We ran DFT (PBEsol) on SrCa<sub>2</sub>Cu<sub>9</sub> (R-3m) and found that its cell volume (hexagonal axes) is 570.3 Å³ and its number of formula units Z is 3.
We ran SevenNet-0 (machine-learned potential) on Nb<sub>2</sub>CTi (R-3m) and found that its cell volume (hexagonal axes) is 180.7 Å³ and its number of formula units Z is 3.
When In<sub>2</sub>AlGaS<sub>4</sub> (C2) is calculated with WC, the cell volume (16 atoms) is 370.5 Å³.
When Sr<sub>2</sub>BiFeO<sub>6</sub> (P2<sub>1</sub>/c) is calculated with r2SCANh, the cell volume (20 atoms) is 261.8 Å³ and the volume per atom is 13.09 Å³.
We ran r2SCAN+rVV10 on copper manganite (Imma) and found that its cell volume (Z = 4) is 293.7 Å³ and its volume per atom is 10.49 Å³.
When A15 Nb<sub>3</sub>In is calculated with DFT (PBEsol), the cell volume (8 atoms) is 145.4 Å³.
When LiNdSe2 (R-3m) is calculated with DFT (PBEsol), the cell volume (hexagonal axes, 12 atoms) is 281.0 Å³.
We ran SevenNet-l3i5 (machine-learned potential) on Ba<sub>3</sub>Hf<sub>2</sub>PbO<sub>9</sub> (P-3m1) and found that its cell volume is 229.5 Å³ and its number of atoms in the cell is 15.
When SbVS<sub>4</sub> (P-6m2) is calculated with DFT-LDA (remark: doubtful), the cell volume (Z = 1) is 109.4 Å³ and the volume per atom is 18.23 Å³.
We ran rev-vdW-DF2 on Ge4S2SeTe (Pm) and found that its cell volume is 378.9 Å³ and its number of formula units Z is 2.
When Cs<sub>3</sub>NaW<sub>2</sub>O<sub>8</sub> (P-3m1) is calculated with r2SCAN meta-GGA, the cell volume is 289.2 Å³ and the number of formula units Z is 1.
When TiNbGa<sub>2</sub>As<sub>2</sub> (P4mm) is calculated with HISS, the cell volume is 99.76 Å³, the number of atoms in the cell is 6 and the volume per atom is 16.63 Å³.
When Y<sub>4</sub>Ir<sub>7</sub>Pb<sub>6</sub> (Im-3m) is calculated with vdW-DF3-opt1, the cell volume is 690.1 Å³ and the number of atoms in the cell is 34.
We ran HSE12 on Sr<sub>2</sub>PdCuN (P4/mmm) and found that its cell volume is 104.9 Å³ and its number of formula units Z is 1.
When In<sub>4</sub>NPAs<sub>2</sub> (P3m1) is calculated with GFN1-xTB (tight binding), the cell volume (Z = 1) is 196.7 Å³ and the volume per atom is 24.59 Å³.
We ran r2SCAN meta-GGA on GaTiO<sub>3</sub>I (R-3) and found that its cell volume (hexagonal axes, 36 atoms) is 772.2 Å³ and its volume per atom is 21.45 Å³.